crystal  space group  case  functional  result
Hf2Ti2VSe10  C2/m, no. 12  2D sheet, layer count 2  HSEsol  max. atomic spin moment ms 1.702 μ_B
ZrRh4Zn2Si  P4/mmm, no. 123  -  r2SCAN  partial DOS of Zr 4d states at EF per eV and Zr atom 0.20; partial DOS of Rh 4d states at EF per eV and Rh atom 0.19; partial DOS of Zn 3d states at EF per eV and Zn atom 0.005; partial DOS of Si 3p states at EF per eV and Si atom 0.13
CsRbAu2  Amm2  (110) surface, 12.1 Å film  HSE06  calculated Eg (direct) 0.924 eV
UB6O12  R-3, no. 148  -  r2SCAN  mass per unit volume 2.86 g/cm^3; energy relative to competing phases 98 meV per atom; cohesive energy of the solid 6.64 eV atom⁻¹